We ran PET-OMat-S (machine-learned potential) on IrNiSi4 (P4/mmm, no. 123) and found that its cell volume is 86.65 Å³ and its number of formula units Z is 1.